Ni2Ge3O8 (space group C2/m) was studied in r²SCAN+DMFT at 600 K with no U on the anions, where its α(633 nm) from DMFT equals 0.0 per μm.